Computed values

With r²SCAN, we obtain for HfZrMoZn (space group No. 99) an unscreened Drude plasma energy of 4.77 eV, a minimum unscreened ħω_p over polarizations of 4.05 eV, an energy of the lowest-lying plasmon of 17.67 eV, a solar-weighted absorptance of an optically thick sample of 44 %, a luminous transmittance of a 10 nm thick film of 26 % and a bandwidth of hyperbolic dispersion of 0.00 eV.
With r²SCAN, we obtain for TaNb$_{2}$W$_{2}$ (space group No. 63) an unscreened Drude plasma energy of 6.94 eV, a minimum unscreened ħω_p over polarizations of 6.16 eV, an energy of the lowest-lying plasmon of 14.48 eV, a plasmonic quality factor −ε$_{1}$/ε$_{2}$ at 633 nm of 0.15, a solar-weighted absorptance of an optically thick sample of 34 % and a luminous transmittance of a 10 nm thick film of 21 %.
Calculations on Sc$_{3}$Ni$_{2}$Ga$_{9}$ (space group No. 71) with r²SCAN yield an unscreened Drude plasma energy of 3.77 eV, a minimum unscreened ħω_p over polarizations of 2.48 eV, an energy of the lowest-lying plasmon of 14.87 eV, a solar-weighted absorptance of an optically thick sample of 43 %, a luminous transmittance of a 10 nm thick film of 17 % and a bandwidth of hyperbolic dispersion of 0.00 eV.
Calculations on Sc$_{3}$Ru$_{4}$Sn (space group No. 166) with r²SCAN yield an unscreened Drude plasma energy of 4.07 eV, an energy of the lowest-lying plasmon of 12.96 eV, a solar-weighted absorptance of an optically thick sample of 44 %, a luminous transmittance of a 10 nm thick film of 30 %, a bandwidth of hyperbolic dispersion of 0.00 eV and an absorptive part ε$_{2}$ of the interband dielectric function averaged from 800 to 2500 nm of 39.
Calculations on Zr$_{4}$PSe$_{5}$ (space group No. 12) with r²SCAN yield an unscreened Drude plasma energy of 2.73 eV, a minimum unscreened ħω_p over polarizations of 1.51 eV, an energy of the lowest-lying plasmon of 1.00 eV, an above-plasmon transparency window width of 0.00 eV, a solar-weighted absorptance of an optically thick sample of 57 % and a luminous transmittance of a 10 nm thick film of 37 %.
Calculations on Y$_{5}$BS$_{4}$ (space group No. 87) with r²SCAN yield an unscreened Drude plasma energy of 4.10 eV, a minimum unscreened ħω_p over polarizations of 3.90 eV, an energy of the lowest-lying plasmon of 17.49 eV, a plasmonic quality factor −ε$_{1}$/ε$_{2}$ at 633 nm of 0.08, a solar-weighted absorptance of an optically thick sample of 57 % and a luminous transmittance of a 10 nm thick film of 61 %.
Calculations on Sr$_{2}$Pd$_{3}$GaAl$_{4}$ (space group No. 115) with r²SCAN yield an unscreened Drude plasma energy of 4.73 eV, a minimum unscreened ħω_p over polarizations of 3.29 eV, an energy of the lowest-lying plasmon of 12.45 eV, a plasmonic quality factor −ε$_{1}$/ε$_{2}$ at 633 nm of 0.77, a solar-weighted absorptance of an optically thick sample of 30 % and a luminous transmittance of a 10 nm thick film of 31 %.
Calculations on Sc$_{2}$Pt$_{2}$Bi (space group No. 127) with r²SCAN yield an unscreened Drude plasma energy of 5.00 eV, a minimum unscreened ħω_p over polarizations of 3.38 eV, an energy of the lowest-lying plasmon of 13.31 eV, a plasmonic quality factor −ε$_{1}$/ε$_{2}$ at 633 nm of 0.33, a solar-weighted absorptance of an optically thick sample of 36 % and a luminous transmittance of a 10 nm thick film of 24 %.
Calculations on Y$_{2}$MgTiN (space group No. 123) with r²SCAN yield an unscreened Drude plasma energy of 2.24 eV, an energy of the lowest-lying plasmon of 12.48 eV, a solar-weighted absorptance of an optically thick sample of 52 %, a luminous transmittance of a 10 nm thick film of 30 % and an absorptive part ε$_{2}$ of the interband dielectric function averaged from 800 to 2500 nm of 20.
Calculations on TiMn2GaC2 (space group P63/mmc) with r²SCAN yield an unscreened Drude plasma energy of 3.06 eV, a minimum unscreened ħω_p over polarizations of 1.24 eV, an energy of the lowest-lying plasmon of 13.11 eV, a solar-weighted absorptance of an optically thick sample of 46 %, a luminous transmittance of a 10 nm thick film of 19 % and a bandwidth of hyperbolic dispersion of 0.00 eV.
Calculations on CrSbSe$_{2}$ (space group No. 166) with r²SCAN yield an unscreened Drude plasma energy of 4.43 eV, a minimum unscreened ħω_p over polarizations of 1.40 eV, an energy of the lowest-lying plasmon of 18.90 eV, an interband threshold energy E$_{ib}$ of 0.63 eV, a solar-weighted absorptance of an optically thick sample of 50 % and a luminous transmittance of a 10 nm thick film of 27 %.
With r2SCAN+rVV10, we obtain for K$_{2}$RhBr$_{2}$Cl$_{4}$ (space group No. 139) an unscreened Drude plasma energy of 1.46 eV, a minimum unscreened ħω_p over polarizations of 1.32 eV, an energy of the lowest-lying plasmon of 0.76 eV, an above-plasmon transparency window width of 1.60 eV, a solar-weighted absorptance of an optically thick sample of 85 % and a luminous transmittance of a 10 nm thick film of 89 %.
With r²SCAN, we obtain for Ca$_{3}$Zn$_{2}$Si$_{2}$ (space group No. 12) an unscreened Drude plasma energy of 3.27 eV, a minimum unscreened ħω_p over polarizations of 1.98 eV, an energy of the lowest-lying plasmon of 12.73 eV, a solar-weighted absorptance of an optically thick sample of 52 %, a luminous transmittance of a 10 nm thick film of 27 % and a bandwidth of hyperbolic dispersion of 0.00 eV.
With r2SCAN+rVV10, we obtain for BiNi2Te3 (space group P-3m1) an unscreened Drude plasma energy of 4.23 eV, a minimum unscreened ħω_p over polarizations of 3.39 eV, an energy of the lowest-lying plasmon of 17.50 eV, a plasmonic quality factor −ε$_{1}$/ε$_{2}$ at 633 nm of 0.40, a solar-weighted absorptance of an optically thick sample of 34 % and a luminous transmittance of a 10 nm thick film of 24 %.
With r²SCAN, we obtain for SrMgRh$_{2}$Ga$_{2}$ (space group No. 164) an unscreened Drude plasma energy of 3.83 eV, a minimum unscreened ħω_p over polarizations of 1.70 eV, an energy of the lowest-lying plasmon of 13.40 eV, a plasmonic quality factor −ε$_{1}$/ε$_{2}$ at 633 nm of 0.32, a solar-weighted absorptance of an optically thick sample of 41 % and a luminous transmittance of a 10 nm thick film of 36 %.
Calculations on Sr$_{2}$PtSn$_{2}$ (space group No. 12) with r²SCAN yield an unscreened Drude plasma energy of 3.09 eV, a minimum unscreened ħω_p over polarizations of 2.09 eV, an energy of the lowest-lying plasmon of 11.61 eV, a solar-weighted absorptance of an optically thick sample of 53 %, a luminous transmittance of a 10 nm thick film of 33 % and a bandwidth of hyperbolic dispersion of 0.00 eV.